Si5GeN8 (R-3m)
functional: SevenNet-0 (machine-learned potential)
unit-cell volume (hexagonal axes): 366.9 Å³
number of atoms in the cell: 42

Zr6Pb2O (P4/mnc)
functional: r²SCAN
unit-cell volume (18 atoms): 369.4 Å³

Pt15MoS16 (I-4)
functional: r²SCAN
unit-cell volume: 1116 Å³
number of formula units Z: 2
volume per atom: 17.43 Å³

3R-ZrCl2
functional: vdW-DF-cx
unit-cell volume (hexagonal axes, Z = 3): 191.3 Å³
volume per atom: 21.26 Å³

SnAlSe (P4/nmm)
functional: MACE-MPA-0 (machine-learned potential)
unit-cell volume: 140.4 Å³
number of atoms in the cell: 6
volume per atom: 23.41 Å³

Co8AlO4(PO4)3F4 (P1)
functional: r²SCAN+U
unit-cell volume: 355.5 Å³
number of formula units Z: 1
volume per atom: 11.11 Å³

Zn4OS3 (P-43m)
functional: SevenNet-0 (machine-learned potential)
unit-cell volume: 144.0 Å³
number of formula units Z: 1

Ga4BP5 (R3m)
functional: r²SCAN+SOC
unit-cell volume (hexagonal axes, Z = 3): 556.4 Å³
volume per atom: 18.55 Å³

GaAl (Pm-3m)
functional: SevenNet-0 (machine-learned potential)
unit-cell volume: 35.20 Å³
number of formula units Z: 1

La2PbHfO6 (R-3)
functional: r²SCAN
unit-cell volume (hexagonal axes, 30 atoms): 485.5 Å³
volume per atom: 16.18 Å³

Mg4Ir6PtAs6 (Im-3m)
functional: r²SCAN
unit-cell volume (Z = 2): 544.7 Å³

CuAuSn (I4/mmm)
functional: r²SCAN
unit-cell volume (12 atoms): 217.1 Å³
volume per atom: 18.09 Å³

Ti4GeC2S (P-6m2)
functional: LDA
unit-cell volume (Z = 1): 98.66 Å³
volume per atom: 12.33 Å³

InBi9Sb2 (P-3m1)
functional: r²SCAN+rVV10
unit-cell volume: 388.9 Å³
number of atoms in the cell: 12
volume per atom: 32.41 Å³

CaI2·H2O (Imm2)
functional: r²SCAN
unit-cell volume (12 atoms): 287.2 Å³
volume per atom: 23.93 Å³

PrSF (P4/nmm)
functional: r²SCAN
unit-cell volume: 108.5 Å³
number of formula units Z: 2
volume per atom: 18.09 Å³

Ag3Cu3Pt (Cmcm)
functional: MACE-MPA-0 (machine-learned potential)
unit-cell volume: 424.1 Å³
number of atoms in the cell: 28

CdGa (Pnma)
functional: r²SCAN
unit-cell volume (Z = 4): 168.5 Å³

La2Ge2Se (R-3m)
functional: PET-OMat-S (machine-learned potential)
unit-cell volume (hexagonal axes, 15 atoms): 392.1 Å³

BaCo2H6 (P6/mmm)
functional: r²SCAN
unit-cell volume: 88.48 Å³
number of atoms in the cell: 9

Zn3SSe2 (Immm)
functional: r²SCAN
unit-cell volume (12 atoms): 215.5 Å³
volume per atom: 17.96 Å³

CS2 (Pnma)
functional: SevenNet-0+D3(BJ) (machine-learned potential)
remark: doubtful: it relaxed to a cell whose proportions differ from the given one's by over 8%
unit-cell volume: 343.0 Å³
number of formula units Z: 4
volume per atom: 28.58 Å³

Nb4VIr5 (P4/mmm)
functional: r²SCAN
unit-cell volume (Z = 1): 153.9 Å³

KPbSb (P63mc)
functional: r²SCAN
unit-cell volume (Z = 2): 229.9 Å³

NaFeGaF6 (P4_2nm)
functional: r²SCAN
unit-cell volume: 216.7 Å³
number of formula units Z: 2

Ti5Rh3 (Im-3m)
functional: WC
unit-cell volume (16 atoms): 235.4 Å³

KFe2Te2 (Cmmm)
functional: r²SCAN
unit-cell volume (Z = 4): 527.2 Å³

LiCrO2 (C2/m)
functional: GGA-PBEsol
unit-cell volume (8 atoms): 67.78 Å³

TaCdI4 (C2/m)
functional: r²SCAN+D3(BJ)
remark: doubtful: two programs disagree under rVV10
unit-cell volume (Z = 2): 406.9 Å³

Cs6BiSbTe6 (R3m)
functional: r²SCAN
unit-cell volume (hexagonal axes, 42 atoms): 2066 Å³

CaAg2GeS4 (I-42m)
functional: PET-MAD-S 1.6 (machine-learned potential)
unit-cell volume (Z = 2): 346.9 Å³

Nd2ThPN5 (I4/mcm)
functional: r²SCAN
unit-cell volume: 483.8 Å³
number of formula units Z: 4
volume per atom: 13.44 Å³